Calculated properties

When monoclinic NaB$_{3}$O$_{5}$ (#14) is calculated with revPBE, the cell volume V is 1308 Å³ and the number of atoms in the cell is 108.
We ran PBE on PtCu3Al8 (C222) and found that its cell volume V is 369.7 Å³ and its number of atoms in the cell is 24.
We ran r2SCAN on BaSrAgBi (F-43m) and found that its cell volume V is 558.3 Å³ and its number of atoms in the cell is 16.
When tetragonal InAlCu$_{2}$Nb$_{8}$ (#89) is calculated with r2SCAN, the cell volume V is 207.2 Å³ and the number of formula units Z is 1.
We ran PET-OMat-S+D3(BJ) (machine-learned potential) on monoclinic Bi$_{4}$Sn$_{4}$Rb$_{3}$Cs (#8) and found that its cell volume V is 986.0 Å³, its number of formula units Z is 2 and its volume per atom is 41.08 Å³.
When orthorhombic C$_{5}$H$_{3}$I$_{2}$N (#42) is calculated with rVV10, the cell volume V is 693.7 Å³ and the number of formula units Z is 4.
When tetragonal IrRuSrAs$_{2}$ (#119) is calculated with HISS, the cell volume V (Z = 2) is 197.5 Å³.
We ran PBEsol on monoclinic GaHg$_{2}$AgO$_{4}$ (#10) and found that its cell volume V (8 atoms) is 113.9 Å³.
When hcp Ta (P63/mmc) is calculated with PET-OMAD-S (machine-learned potential), the cell volume V (2 atoms) is 36.34 Å³ and the volume per atom is 18.17 Å³.
When LiBaCoH6 (F-43m) is calculated with HSE06, the cell volume V is 410.8 Å³ and the number of formula units Z is 4.
We ran r2SCAN on orthorhombic Sn$_{2}$SiC (#31) and found that its cell volume V (Z = 2) is 151.9 Å³.
When Heusler AlRu$_{2}$Ta is calculated with PBEsol, the cell volume V (16 atoms) is 229.6 Å³.
When orthorhombic GaFe$_{14}$Ti (#65) is calculated with r2SCAN, the cell volume V is 384.6 Å³ and the number of atoms in the cell is 32.
We ran PBEsol on trigonal V$_{6}$CN$_{5}$ (#164) and found that its cell volume V (12 atoms) is 102.0 Å³ and its volume per atom is 8.500 Å³.
When tetragonal CuPd$_{2}$Co$_{2}$ (#107) is calculated with r2SCAN, the cell volume V is 127.3 Å³, the number of formula units Z is 2 and the volume per atom is 12.73 Å³.
When WMoO6 (Cmmm) is calculated with PET-OMAD-S (machine-learned potential), the cell volume V is 719.4 Å³ and the number of formula units Z is 6.